Calculated properties

We ran HSE06 with spin–orbit coupling on the junction between MgSe and MgS$_{0.8125}$Te$_{0.1875}$ (substrate: MgSe(001)) and found that its conduction band discontinuity ΔE$_c$ (positive if higher in MgS$_{0.8125}$Te$_{0.1875}$) is 0.167 eV, its valence band discontinuity ΔE$_v$ (positive if higher in MgSe) is -0.415 eV, its calculated energy gap of MgSe is 3.524 eV and its calculated energy gap of MgS$_{0.8125}$Te$_{0.1875}$ is 3.276 eV. We ran r2SCAN+rVV10 on a rhombohedral RbErO$_2$(0001)/trigonal CaMg$_2$N$_2$(0001) junction and found that its ideal work of separation (W$_{sep}$) is 0.163 J m-2, its d$_{min}$ (film–substrate) is 3.97 angstrom and its dipole potential step across the interface is -0.478 eV. When SiSSe in Pmm2 is calculated with LDA, the calculated E$_{gap}$ is 0.29 eV. We ran PBEsol on hexagonal tungsten diarsenide (WAs$_2$) in P6$_3$/mmc and found that its Voigt–Reuss–Hill shear modulus is 51.76 GPa, its Young's modulus (Voigt–Reuss–Hill average) is 135.5 GPa, its elastic modulus C$_{11}$ is 153.2 GPa, its elastic modulus C$_{12}$ is 76.32 GPa, its elastic modulus C$_{13}$ is 90.38 GPa and its elastic modulus C$_{33}$ is 297.6 GPa. When rhombohedral LaAgO$_3$ in R$\bar{3}$c is calculated with r²SCAN, the ε$_2$^inter(0.5 eV) is 23, the ε$_2$^inter(0.75 eV) is 9.8, the ε$_2$^inter(1 eV) is 11, the ε$_2$^inter(1.25 eV) is 11, the ε$_2$^inter(1.5 eV) is 8.7 and the ε$_2$^inter(2 eV) is 3.4. When monoclinic AlSbSe$_4$ in C2/m is calculated with r2SCAN+rVV10, the C$_{46}$ is -4.4 GPa. We ran r²SCAN on triclinic LuMoO$_4$Br in P$\bar{1}$ and found that its Fröhlich polaron constant α of conduction electrons is 4.16, its E$_b$ (electron polaron) is 189 meV, its polaron mass for electrons is 5.1 m₀ and its mean polar LO phonon energy is 43 meV. We ran LDA on monoclinic Bi$_2$Te$_5$ in C2/m and found that its lowest optical phonon frequency at Γ (imaginary shown as negative) is 25.40 cm^-1.